monoclinic KHgSbS3 in C2/c by r2SCAN+rVV10 => E_hull 1 meV per atom, cohesive energy 2.94 eV/atom, density 4.80 g cm⁻³, formation energy with SOC -0.657 eV/atom
AgInOS in P21/c, on the lattice of AgGaOS by HSE03 => strong optical absorption onset E_onset at 10 μm⁻¹ 2.950 eV, reflectance (589 nm) 22.99 %, optical constant n at 589 nm 2.787, imaginary part of the refractive index at 589 nm 0.370, optical constant n at 193 nm 1.894, imaginary part of the refractive index at 193 nm 1.646
tetragonal Ag2AlBS4 in I-4 by HSE06 => calculated band-gap energy 3.21 eV
MoIr5 in Cmmm by r2SCAN => first-neighbor distance r(Mo–Ir) 2.67 Å, nearest-neighbour spacing d(Ir–Ir) 2.68 Å
orthorhombic WPdNi in Cmcm by PET-OMat-S (machine-learned potential) => lowest zone-centre optic mode frequency (negative when imaginary) 71.18 cm⁻¹
monoclinic Sc3CoAl in C2/m by r2SCAN => formation enthalpy -0.27 eV/atom
orthorhombic Bi3B5O12 in Pnma, oxygen monovacancy (VO), 4c site (0.34, 0.25, 0.15) by r2SCAN+rVV10 with HSE06 band edges => ZPL energy for electron capture by the +1 charge state 2.58 eV, E_rel (e⁻ capture at q = +1) 1.04 eV, average vibrational quantum for electron capture by a centre of charge +1 50 meV, classical barrier for nonradiative electron capture in the +1 charge state 0.58 eV, E_em (radiative e⁻ capture, initial charge +1) 1.55 eV, emission FWHM at room temperature for electron capture in charge state +1 0.62 eV
Ca2Au15Sb2 in R-3m by r2SCAN => calcium 3d density of states at the Fermi energy per eV per calcium atom 0.22, gold 5d density of states at the Fermi energy per eV per gold atom 0.082, antimony 5s density of states at the Fermi energy per eV per antimony atom 0.059, antimony 5p density of states at the Fermi energy per eV per antimony atom 0.52
La2HfSe5 in Pnma by r2SCAN => mean on-site force constant Φ_ii of La 101 N/m, mean on-site force constant Φ_ii of Hf 155 N/m, mean on-site force constant Φ_ii of Se 102 N/m
hexagonal Y3CuSiSe7 in P63 by r2SCAN => basal-plane hole effective mass 0.81 m_0, hole effective mass along c 3.9 m_0
orthorhombic LaMgSn in Pnma by r2SCAN => average Bader volume per La atom 27.2 Å³, average Bader volume per Mg atom 9.3 Å³, average Bader volume per Sn atom 48.7 Å³
orthorhombic BaSr2Ga4 in Immm by r2SCAN => modulus of rigidity 21 GPa, E 53 GPa
Zn3MnFe8O16 in P-4m2 by r2SCAN+U and HSE06 (remark: signs depend on the cell's orientation) => piezoelectric coefficient d15 1.0 pC/N, piezoelectric coefficient d31 0.5 pC/N
orthorhombic AgScSnSe4 in Imma by r2SCAN+rVV10 => first-neighbor distance r(Ag–Se) 2.57 Å, first-neighbor distance r(Sc–Se) 2.70 Å, first-neighbor distance r(Sn–Se) 2.70 Å
tetragonal Y2Pd4Ga3Ge in P-4m2 by r2SCAN => average Bader volume per Y atom 16.1 Å³, average Bader volume per Pd atom 21.4 Å³, average Bader volume per Ga atom 15.8 Å³, average Bader volume per Ge atom 17.7 Å³
Pb2ZnSnSe4 in R-3m by PET-OMat-S (machine-learned potential) (remark: without LO-TO splitting) => highest Γ-point phonon frequency 157 cm⁻¹
triclinic Co2P2O7 in P-1 by r2SCAN+U => largest spin magnetic moment in an atom-centered sphere 2.63 μ_B
CoSb2O6 in P42/mnm by r2SCAN+U => square root of the per-axis mean-square displacement (MSD) of Co at 0 K 0.038 Å, square root of the per-axis mean-square displacement (MSD) of Sb at 0 K 0.028 Å, square root of the per-axis mean-square displacement (MSD) of O at 0 K 0.053 Å
Ca2Ti2SnO8 in C2/m, holes by r2SCAN + spin-orbit coupling => Seebeck coefficient α for a doping density of 1e+18/cm³ at 900 K 876 uV/K, Seebeck coefficient α for a doping density of 1e+19/cm³ at 900 K 678 uV/K, Seebeck coefficient α for a doping density of 1e+20/cm³ at 900 K 480 uV/K, Seebeck coefficient α for a doping density of 1e+21/cm³ at 900 K 282 uV/K
triclinic C5H11N2O5P in P-1 by r2SCAN+rVV10 => occupation n_2p per O atom 5.0, occupied O 2p band centre relative to the VBM -3.69 eV, occupation n_2p per N atom 3.9, occupied N 2p band centre relative to the VBM -5.83 eV
monoclinic ZnCuAg4 in C2/m by PET-MAD-S 1.6 (machine-learned potential) (remark: without LO-TO splitting) => highest Γ-point phonon frequency 183 cm⁻¹
rhombohedral SnGeO3 in R-3 by r2SCAN+rVV10 => relative change in cell parameter a (%) for a relative volume change of 1% 0.06, % change in c per 1% change in cell volume 0.89
tetragonal Cs2BaNp2S7 in I4/mmm by r2SCAN+rVV10 => formation enthalpy -1.71 eV/atom
B2 YAl by r2SCAN => interband ε_2 at 3 eV 16, interband ε_2 at 5 eV 3.8
MgHf3N4 in Pm-3m, (210) surface, ending in Hf2N2 over MgHfN2 and, on the other side, ending in MgHfN2 over Hf2N2 by r2SCAN => averaged surface energy E_surf 2.41 J m⁻², isotropic part of the mean tensile surface stress 2.1 N/m
Tb3Si2S8I in C2/c by r2SCAN => stiffness matrix element C11 87.2 GPa, stiffness matrix element C12 41.8 GPa, stiffness matrix element C13 33.6 GPa, stiffness matrix element C22 83.9 GPa, stiffness matrix element C23 50.7 GPa, stiffness matrix element C33 112 GPa
LaCu4Zn in F-43m by r2SCAN => volume-normalised absorption cross-section of a small spherical particle in water over 400–700 nm 15 μm²/μm³, volume-normalised absorption cross-section of a small spherical particle in water over 700–1350 nm 4.3 μm²/μm³
trigonal Nb3SI3Br3Cl in P3m1 by r2SCAN => E_g (r2SCAN, no SOC) 0.92 eV
orthorhombic LuSe3 in Cmcm by r2SCAN+D3(BJ) => V/N 22.2 Å³/atom
Pb6S2TeSe3 in Amm2 by evGW0@r2SCAN => calculated band-gap energy 0.73 eV
orthorhombic SrCu2O3 in Pmmn, -3% uniaxial strain parallel to [001] by BLYP => V/N 14.1 Å³/atom
α-Sn in Fd-3m, (110) surface, ending in Sn over Sn by r2SCAN => work function 4.41 eV; vs observed: Sn (phase not stated): work function = 4.42 eV (polycrystal, not well substantiated, contact potential difference)